Calculated properties

Crystal, Symmetry, Case, Theory, Remark, Result
orthorhombic AgCuVO4, Pnma, -, r2SCAN, -, rms displacement along one axis at 0 K (Ag) 0.045 Å; rms displacement along one axis at 0 K (Cu) 0.045 Å; rms displacement along one axis at 0 K (V) 0.040 Å; rms displacement along one axis at 0 K (O) 0.063 Å
tetragonal B2AsP, P-4m2, -, r2SCAN, without LO-TO splitting, highest zone-center phonon frequency 765 cm⁻¹
tetragonal AgBiCr2O8, I-4, "Cr self-interstitial, chemical potential limit: equilibrium with host decomposition phases", r2SCAN with HSE06 band edges, "further charges may be stable; By its imaginary polar vibration the perfect crystal would distort at 0 K, and these numbers are for the undistorted form", formation energy with Fermi level at valence band top (charge +6) -5.26 eV; formation energy with Fermi level at valence band top (charge +5) -5.19 eV; formation energy with Fermi level at valence band top (charge +4) -3.67 eV; formation energy with Fermi level at valence band top (charge +3) -2.43 eV; formation energy with Fermi level at valence band top (charge +2) -1.07 eV; formation energy with Fermi level at valence band top (charge +1) 0.66 eV
Ba0.5Sr0.5Cu2O2, I41/amd, random mixed crystal, HSE06, -, computed band gap with spin-orbit coupling 2.80 eV
C12H14Cl2N2OS, P-1, -, r2SCAN+rVV10, -, gap slope with pressure -33.2 meV/GPa; computed gap slope with log volume 0.36 eV; computed least direct gap slope with log volume 0.36 eV; hydrostatic bulk modulus 10.7 GPa
RuSi (110) [P213] with a ZrIr3 (110) [Pm-3m] overlayer, -, -, r2SCAN+rVV10, this method failed a lab check: work of separation, work of separation 5.19 J/m²
"glassy germanium-arsenic-selenium (6 at.% Ge, 24 at.% As and 70 at.% Se)", -, -, r2SCAN+D3, a learned potential made the glass, formation energy -0.0364 eV/atom
tetragonal VPt4Zn3, P4/mmm, -, r2SCAN, -, field gradient Vzz (V) 3.25 ×10²¹ V/m²; quadrupole coupling size (V) 4.09 MHz; highest NQR line (V) 0.874 MHz
triclinic Ca4MgAl2Si3O14, P1, -, r2SCAN, -, electron mass (at 3° from the normal to the bc plane) 0.54 m_e; electron mass (across that direction) 0.47 m_e
Cs2YScSe4, P-3m1, "+3.6% biaxial strain in the (11-20) plane, other dimensions held", r2SCAN, -, "energy relative to the unstrained cell 21.68 meV/atom; mean in-plane stress, positive in tension 2.948 GPa"
Ti2Ni3, Cmcm, -, r2SCAN, -, density 7.162 g/cm³; mean distance to the nearest neighbour 2.442 Å; lattice constant a 13.23 Å; lattice constant b 4.440 Å; lattice constant c 4.291 Å; mean distance from Ni to its 12 nearest neighbours 2.609 Å
ZnSc2S4 thiospinel, -, conduction electrons, r2SCAN + spin-orbit coupling, "The undoped crystal's own electrons and holes change the coefficient by 10 μV/K or more up to 10¹⁸ per cm³ at 900 K, and the second set's often at heavier doping and lower temperature too. Those values hang on the gap, and on giving electrons and holes the same relaxation time. r2SCAN usually makes a gap too narrow. HSE06 gives these bands a gap of 1.53 eV", Seebeck coefficient at 600 K (doping 1e+18 per cm³) -438 μV/K; Seebeck coefficient at 600 K (doping 1e+19 per cm³) -246 μV/K; Seebeck coefficient at 600 K (doping 1e+20 per cm³) -92 μV/K
orthorhombic Sc3CoZn, Fmmm, -, r2SCAN, -, states at the Fermi level 0.56 per eV per atom
monoclinic CsAlF4·2H2O, C2/c, -, r2SCAN, -, bulk over shear modulus 2.58; longitudinal sound speed 3.93 km/s; transverse sound speed 1.99 km/s; mean sound speed 2.23 km/s; Debye temperature 292 K; minimum lattice thermal conductivity 0.85 W/(m K)
InMnGaF6, P312, +3% biaxial strain in the (0001) plane, HSE06, -, "largest spin moment on one atom 4.509 μB; energy relative to the unstrained cell 8.962 meV/atom; mean in-plane stress, positive in tension 2.782 GPa"
monoclinic C5H12ClNO, P21/c, -, r2SCAN+rVV10, -, electron density of states mass 1.9 m_e; effective density of conduction states at 300 K 6.8e+19 per cm³; distance to the next conduction band 0.00 eV; hole mass 8.3 m_e; hole density of states mass 7.7 m_e; effective density of valence states at 300 K 5.4e+20 per cm³
tetragonal ThCoSi3, I4mm, -, r2SCAN, -, permittivity at 633 nm (ε1) 7.2; permittivity at 633 nm (ε2) 28
GdAlO3, Pm-3m, -, r2SCAN, -, field gradient Vzz (Gd) 0.00 ×10²¹ V/m²; field gradient Vzz (Al) 0.00 ×10²¹ V/m²; field gradient Vzz (O) 0.094 ×10²¹ V/m²; field gradient's asymmetry (O) 0.00; quadrupole coupling size (O) 0.058 MHz; highest NQR line (O) 0.017 MHz
monoclinic TaO(AsO4), C2, -, r2SCAN, -, "largest coupling of a longitudinal thickness vibration 43.8 %; largest longitudinal piezoelectric strain coefficient 29.4 pC/N; largest longitudinal piezoelectric stress coefficient 4.62 C/m²; largest transverse coefficient e31,f of a clamped film 1.58 C/m²; largest longitudinal piezoelectric voltage coefficient 98.6 mV m/N; largest harvesting figure e31,f²/ε 14.4 GPa"
triclinic ZrC2O5, P-1, -, HSE06+D3, -, density 3.07 g/cm³
B19 VPt, Pmma, at 300 K, r2SCAN, "metallic, and in good metals electrons carry most of the heat; the lattice part leaves out scattering by electrons, so may be too high", electronic thermal conductivity by Wiedemann Franz at 300 K 27 W/(m K); lattice thermal conductivity 17 W/(m K); isotopically pure lattice thermal conductivity 17 W/(m K); lattice thermal conductivity in 100 nm grains 10 W/(m K); lattice thermal diffusivity 6.2 mm²/s; isochoric heat capacity 2.71 MJ/(m³ K); heat capacity weighted anharmonic linewidth percent of frequency 0.62
monoclinic MnSb2N4H8S4, C2/c, -, r2SCAN+rVV10 shifted to the HSE06 gap, -, refractive index at long wavelengths 2.35; electronic permittivity 5.51; refractive index at 589 nm 2.52; birefringence at long wavelengths 0.253; birefringence at 589 nm 0.343; onset of direct absorption at 1 per μm 2.51 eV
PaBrCl4, Pnnm, -, r2SCAN+rVV10, -, formation energy -1.96 eV per atom
Au2Bi, Fd-3m, -, r2SCAN + spin-orbit coupling, "The undoped crystal's own electrons and holes change the coefficient by 10 μV/K or more up to 10²¹ per cm³ at 300 K, up to 10²¹ at 600 K and up to 10²¹ at 900 K, and the second set's often at heavier doping and lower temperature too. Those values, of which some even have their sign reversed, hang on the overlap, and on giving electrons and holes the same relaxation time. r2SCAN can close a real gap", undoped Seebeck coefficient (300 K) 0 μV/K; undoped Seebeck coefficient (600 K) -1 μV/K; undoped Seebeck coefficient (900 K) -4 μV/K